Computed values

crystal	space group	system	functional	remark	net magnetic moment μ [μ_B/atom]
V4Si2N	Pbam	-	DFT (r2SCAN)	-	0.04
Zn₂Eu₂SiGe	No. 187	1 + 1 superlattice	DFT (r2SCAN)	-	2.34
MgCeNaBr₆	No. 163	-	r2SCAN+U	-	0.11
CoRh₂Ir₈ (001) surface	No. 12	11.6 Å film	DFT (PBEsol)	-	0.14
AuCuGeSe₃	No. 23	-	r2SCAN+rVV10	-	0.00
zinc-blende MgS	-	-	r2SCANh	-	0.00
Cu₂F₅	No. 15	-	DFT (r2SCAN)	-	0.00
PdNiPt₄Cr₂	No. 139	-	DFT (r2SCAN)	-	0.92
LiRu7Rh4	P-6m2	-	DFT (PBEsol)	-	0.00
Mn2NiAl3	P4/mmm	(101) surface, 8.0 Å film	DFT (r2SCAN)	-	1.06
RuCa₂LiO₆	No. 87	-0.8% uniaxial strain along [110]	r2SCAN+D3(BJ)-ATM	-	0.10
AlInCu₂Se₂S₂	No. 5	-	DFT (r2SCAN)	-	0.00
Cs₃NaO₈	No. 121	-	r2SCAN+rVV10	-	0.00
Ag₃Ti	No. 194	+1% biaxial strain in the (0001) plane	DFT (r2SCAN)	-	0.41
Ir₂Hf₅Sb	No. 140	-	DFT (r2SCAN)	-	0.00
BaAl₂O₆Te	No. 6	-	DFT (r2SCAN)	-	0.00
ZnPt₂CoSc₄	No. 166	-	DFT (r2SCAN)	-	0.00
OsFrF₆	No. 166	-	mBJ	-	0.38
GdRb₅O₄	No. 59	-	r2SCAN+rVV10	-	0.70
NiBa	No. 166	-	r2SCAN+rVV10	-	0.00
FeUAs₂	No. 129	-	DFT (r2SCAN)	-	0.00
Sc3Pd2	P4/mmm	-	DFT (r2SCAN)	-	0.00
FeMn₄	No. 87	-	DFT (r2SCAN)	-	1.43
Mn₃Mo₂Si	No. 166	-	DFT (PBEsol)	-	0.60
CrP₄	No. 15	-	vdW-DF-cx	-	0.00
PtPd₃Mn	No. 63	-	DFT (r2SCAN)	-	0.00
Ni₄FeV	No. 65	-	DFT (r2SCAN)	doubtful	0.00
EuOH	No. 166	-4.5% biaxial strain in the (0001) plane, other dimensions held	DFT (r2SCAN)	-	2.00
Ti4Ni2In5	P2/m	-	DFT (r2SCAN)	-	0.05
Cu₃O₂F₂	No. 14	-	r2SCAN+D3(BJ)-ATM	-	0.43
Fe₄ScSi₂	No. 136	-	mTASK	-	1.33
Mn₂Rb₃Cl₈	No. 12	-	r2SCAN+U+rVV10	-	0.00